Crystal & Symmetry & Case & Method & Result & experiment \\
\hline
ZnGa2SiAs4 & I-42m & at 600 K & r2SCAN & κ_lat 11 W/(m·K); isotope-pure lattice thermal conductivity (LTC) 11 W/(m·K); lattice thermal conductivity at a grain size of 100 nm 5.5 W/(m·K); phonon thermal diffusivity D_ph 6.1 mm²/s; isochoric volumetric heat capacity 1.83 MJ/(m³ K); heat-capacity-weighted anharmonic phonon linewidth as a percentage of frequency 1.1 & - \\
BaAlSiH & P3m1 & at 300 K & r2SCAN & phonon thermal conductivity along the a axis 12 W/(m·K); lattice thermal conductivity along [010] 12 W/(m·K); lattice thermal conductivity along the c axis 8.7 W/(m·K) & - \\
Mg5MnSe6 & #12 & for T = 300 K & r2SCAN & κ_lat 4.8 W/(m·K); isotope-pure lattice thermal conductivity (LTC) 4.8 W/(m·K); lattice thermal conductivity at a grain size of 100 nm 2.7 W/(m·K); phonon thermal diffusivity D_ph 2.5 mm²/s; isochoric volumetric heat capacity 1.92 MJ/(m³ K); heat-capacity-weighted anharmonic phonon linewidth as a percentage of frequency 3.3 & - \\
La2CuAlS5 & #36 & for T = 300 K & r2SCAN & phonon thermal conductivity along the a axis 2.8 W/(m·K); lattice thermal conductivity along [010] 1.1 W/(m·K); lattice thermal conductivity along the c axis 1.4 W/(m·K) & - \\
BeO & #216 & for T = 300 K & r2SCAN & κ_lat 460 W/(m·K); isotope-pure lattice thermal conductivity (LTC) 470 W/(m·K); lattice thermal conductivity at a grain size of 100 nm 190 W/(m·K); phonon thermal diffusivity D_ph 150 mm²/s; isochoric volumetric heat capacity 3.04 MJ/(m³ K); heat-capacity-weighted anharmonic phonon linewidth as a percentage of frequency 0.16 & BeO (P63mc): thermal conductivity 2.5 W/(cm K) (approximate) \\
BaMnPtO6 & #149 & for T = 300 K & r2SCAN & κ_lat 6.0 W/(m·K); isotope-pure lattice thermal conductivity (LTC) 6.1 W/(m·K); lattice thermal conductivity at a grain size of 100 nm 4.6 W/(m·K); phonon thermal diffusivity D_ph 2.8 mm²/s; isochoric volumetric heat capacity 2.19 MJ/(m³ K); heat-capacity-weighted anharmonic phonon linewidth as a percentage of frequency 1.2 & - \\
TaO2 & #88 & for T = 300 K & r2SCAN & phonon thermal conductivity along the a axis 5.4 W/(m·K); lattice thermal conductivity along [010] 5.4 W/(m·K); lattice thermal conductivity along the c axis 6.9 W/(m·K) & - \\
Ca2VN3 & #15 & for T = 300 K & r2SCAN & phonon thermal conductivity along the a axis 3.5 W/(m·K); lattice thermal conductivity along [010] 3.2 W/(m·K); lattice thermal conductivity along the c axis 3.3 W/(m·K) & - \\
Sr3Al3N5 & P-1 & at 300 K & r2SCAN & phonon thermal conductivity along the a axis 5.6 W/(m·K); lattice thermal conductivity along [010] 5.2 W/(m·K); lattice thermal conductivity along the c axis 6.1 W/(m·K) & - \\
RhSnTe & #14 & for T = 600 K & r2SCAN & κ_lat 5.4 W/(m·K); isotope-pure lattice thermal conductivity (LTC) 5.5 W/(m·K); lattice thermal conductivity at a grain size of 100 nm 3.6 W/(m·K); phonon thermal diffusivity D_ph 3.0 mm²/s; isochoric volumetric heat capacity 1.81 MJ/(m³ K); heat-capacity-weighted anharmonic phonon linewidth as a percentage of frequency 1.0 & - \\
Sr5SnSe6 & C2/m & at 300 K & r2SCAN+rVV10 & κ_lat 3.2 W/(m·K); isotope-pure lattice thermal conductivity (LTC) 3.3 W/(m·K); lattice thermal conductivity at a grain size of 100 nm 2.5 W/(m·K); phonon thermal diffusivity D_ph 2.4 mm²/s; isochoric volumetric heat capacity 1.35 MJ/(m³ K); heat-capacity-weighted anharmonic phonon linewidth as a percentage of frequency 3.2 & - \\
BaRuIrO6 & #149 & for T = 600 K & r2SCAN & phonon thermal conductivity along the a axis 3.3 W/(m·K); lattice thermal conductivity along [010] 3.3 W/(m·K); lattice thermal conductivity along the c axis 1.3 W/(m·K) & - \\